Calculated properties

Task: estimate the r2SCAN+D3(BJ) result for C10H16N2O2 (P-1).
Answer: maximum first-shell C–neighbour separation r_max 1.398 Å

Q: What does r2SCAN+D3(BJ) give for CN2OSe2 (P212121)?
A: The maximum first-shell C–neighbour separation r_max is 1.165 Å.